With r2SCAN+rVV10, we obtain for niobium nickel boride (NbNiB3) (space group Cmcm) a r2SCAN+rVV10 work of adhesion W_ad with Cu(001) of 3.09 J m-2, an interfacial energy γ with the copper (001) surface calculated using r2SCAN+rVV10 of 1.04 J m-2 and a W_ad/W_coh with Cu(001) (r²SCAN+rVV10) of 0.76.